RbSb2Se4 in #2
functional: r2SCAN with spin–orbit coupling
remark: The undoped crystal's own electrons and holes change the coefficient by 10 μV/K or more up to 10¹⁸ per cm³ at 900 K, and the second set's often at heavier doping and lower temperature too. Those values hang on the gap, and on giving electrons and holes the same relaxation time. r2SCAN usually makes a gap too narrow. HSE06 gives these bands a gap of 1.56 eV
electrical conductivity per relaxation time σ/τ of the undoped material in its most conductive direction at 600 K: 0.00012 ×10¹⁸ per Ω m s
electrical conductivity per relaxation time σ/τ of the undoped material in its most conductive direction at 900 K: 0.0095 ×10¹⁸ per Ω m s
undoped σ/τ along the second-best conducting axis at 600 K: 5.1e-05 ×10¹⁸ per Ω m s
undoped σ/τ along the second-best conducting axis at 900 K: 0.0048 ×10¹⁸ per Ω m s
smallest eigenvalue of the σ/τ tensor at zero doping and 600 K: 2.3e-05 ×10¹⁸ per Ω m s
smallest eigenvalue of the σ/τ tensor at zero doping and 900 K: 0.0020 ×10¹⁸ per Ω m s

Rb3Sc(BO3)2 in P-3m1
functional: r²SCAN
magnitude of e²qQ/h at the B site: 2.60 MHz
highest ν_NQR(B): 1.30 MHz
principal EFG component V_zz at the O site: -7.40 ×10²¹ V/m²
(V_xx − V_yy)/V_zz at the O site: 0.66
magnitude of e²qQ/h at the O site: 4.58 MHz
highest ν_NQR(O): 1.28 MHz